DFT results

| Formula | Symmetry | Functional | Result |
|---|---|---|---|
| CuRhO2 | P63/mmc | r²SCAN | ω_max 720 cm^-1; highest zone-center longitudinal optical phonon frequency 720 cm^-1; DOS-weighted average phonon frequency ωav 372 cm^-1; Debye temperature ΘD based on the mean phonon frequency ⟨ω⟩ 713 K; widest gap in the phonon density of states 61 cm^-1; zero-point energy 69.1 meV per atom |
| Pca21 Bi2MoO6(120) on C2/m Ca3V2O8(201) | - | r²SCAN+rVV10 | work of separation per unit area 0.873 J m-2; shortest film–substrate distance 2.22 angstrom; interface dipole barrier 0.521 eV |
| FeV3O8 | P-1, No. 2 | r²SCAN+U | shear modulus of elasticity 63.4 GPa; modulus of elasticity 168 GPa; transverse contraction ratio 0.33; crystal density 4.05 g/cm^3; bulk modulus (K) 162 GPa; A^U 0.28 |
| Mg3Sb2 | P-3m1, No. 164 | HSE06 | high-frequency dielectric constant ε∞ 11.6; refractive index 3.40; linear birefringence 0.215; reflectivity below the band gap 0.298; electronic polarisability 24.1 Å³ per formula unit |
| CaLa2Ga2 | P4/mbm | r²SCAN | bulk elastic modulus 46 GPa |
| half-Heusler YPtSb | - | r²SCAN | shear modulus of elasticity 53 GPa; modulus of elasticity 136 GPa |
| Zn2CrV3O8 | R-3, No. 148 | r²SCAN+U | √⟨u²⟩ per Cartesian component for Zn at 298 K 0.072 angstrom; √⟨u²⟩ per Cartesian component for Cr at 298 K 0.059 angstrom; √⟨u²⟩ per Cartesian component for V at 298 K 0.062 angstrom; √⟨u²⟩ per Cartesian component for O at 298 K 0.069 angstrom |
| KPO3 | Pnma, No. 62 | HSE06 | net spin moment 0.00 Bohr magnetons per atom |